## LiNi3Zn2 (P-3m1, no. 164)
r2SCAN meta-GGA results
cell volume V: 67.44 Å³
number of atoms in the cell: 6

## VMoN (Imma, no. 74)
SevenNet-l3i5 (machine-learned potential) results
remark: doubtful: it relaxed to a cell whose proportions differ from the given one's by over 8%
cell volume V: 139.3 Å³
number of atoms in the cell: 12

## Ta7V2O9 (P4/mmm, no. 123)
DFT (PBE) results
cell volume V: 219.4 Å³
number of formula units Z: 1

## (SCl3)(BrCl4) (Cm, no. 8)
r²SCAN+D4 results
cell volume V: 1041 Å³
number of formula units Z: 4
volume per atom: 28.91 Å³

## defect chalcopyrite HgIn2Te4
PBE0 results
cell volume V (Z = 2): 505.5 Å³

## TmMnGe (Pnma, no. 62)
r2SCAN meta-GGA results
cell volume V: 229.4 Å³
number of formula units Z: 4
volume per atom: 19.12 Å³

## AgMnTiS4 (Imma, no. 74)
MACE-MPA-0 (machine-learned potential) results
cell volume V (28 atoms): 554.7 Å³

## La2PdPtSi4 (Amm2, no. 38)
r2SCAN meta-GGA results
cell volume V (Z = 2): 315.2 Å³

## defect chalcopyrite CdIn2Te4
BLYP results
cell volume V (Z = 2): 571.6 Å³
volume per atom: 40.83 Å³

## CdCl2 (R-3m, no. 166)
DFT (PBE) results
cell volume V (hexagonal axes, 9 atoms): 266.5 Å³
volume per atom: 29.61 Å³

## Pb2ZrO2Se2 (I4/mmm)
DFT-LDA results
cell volume V (14 atoms): 271.8 Å³

## NiAs-type NiTe (P63/mmc, no. 194)
DFT-LDA results
cell volume V (4 atoms): 70.15 Å³
volume per atom: 17.54 Å³

## LuNbS4 (C2/c)
r2SCAN meta-GGA results
cell volume V: 503.8 Å³
number of atoms in the cell: 24

## KRuO3 (P63/mmc, no. 194)
r2SCAN meta-GGA results
cell volume V: 377.4 Å³
number of formula units Z: 6
volume per atom: 12.58 Å³

## W5Ge4Si6 (Cm)
MACE-MPA-0 (machine-learned potential) results
cell volume V (30 atoms): 426.1 Å³

## Nb3TcO10 (C2/m, no. 12)
r2SCAN meta-GGA results
cell volume V (Z = 8): 1569 Å³
volume per atom: 14.01 Å³

## ScCu2Zn2 (P21/m, no. 11)
r2SCAN meta-GGA results
cell volume V: 153.0 Å³
number of formula units Z: 2
volume per atom: 15.30 Å³

## GdCu6O8Cl (Fm-3m)
r2SCAN meta-GGA results
cell volume V: 782.7 Å³
number of atoms in the cell: 64
volume per atom: 12.23 Å³

## Mg4LaCd (P4/mmm, no. 123)
PET-OMAD-S (machine-learned potential) results
cell volume V (Z = 1): 143.7 Å³

## Rb2SnBr6 (P4/mnc, no. 128)
DFT (PBE) results
cell volume V: 670.9 Å³
number of formula units Z: 2
volume per atom: 37.27 Å³

## Ti2RuNiGe2 (Pmn21, no. 31)
DFT (PBEsol) results
cell volume V (12 atoms): 171.2 Å³

## Co2TaSi2 (I4/mmm, no. 139)
PET-OMat-S (machine-learned potential) results
cell volume V (10 atoms): 127.7 Å³
volume per atom: 12.77 Å³

## Sn7PbO8 (Cm)
DFT-LDA results
remark: doubtful: it relaxed to a cell whose proportions differ from the given one's by over 8%
cell volume V: 532.8 Å³
number of formula units Z: 2
volume per atom: 16.65 Å³

## Cd4MnO5 (C2/m, no. 12)
PBE+U results
cell volume V (Z = 4): 529.2 Å³